Simulation summary

formula; symmetry; theory; result
AgZn₂Ga; R3m; r2SCAN; "mean Bader atomic volume of silver 17.5 Å3; mean Bader atomic volume of zinc 14.5 Å3; mean Bader atomic volume of gallium 16.8 Å3"
MgPt₃; Cmmm; r2SCAN; "mean Bader atomic volume of magnesium 5.1 Å3; mean Bader atomic volume of platinum 18.6 Å3"